First-principles data

With PET-OMAD-S (machine-learned potential), we obtain for Rb3KH4 (Pm-3m) a cell volume of 202.9 Å³ and a number of formula units Z of 1.